orthorhombic CuPuRbS₃ (Cmcm, #63); r²SCAN+rVV10; centroid of the occupied Pu 5f PDOS (E_VBM = 0) -1.44 eV; 3p orbital population per S atom (occupied states) 4.7; centroid of the occupied S 3p PDOS (E_VBM = 0) -2.83 eV
tetragonal KPPdS₄ (I4/mcm, #140); r²SCAN+rVV10; centroid of the occupied S 3p PDOS (E_VBM = 0) -2.91 eV